First-principles data

- YZr3Al8 (P3m1, no. 156): DFT (PBEsol) cell volume (Z = 1) 215.1 Å³